HSE06+D3 gives C4H8N3O4P [P1] a volume of the unit cell of 188.9 Å³ and a number of formula units Z of 1. HSE06 gives ZnAg$_2$GeTe$_4$ [I$\bar{4}$, no. 82] a volume of the conventional unit cell (16 atoms) of 492.7 Å³.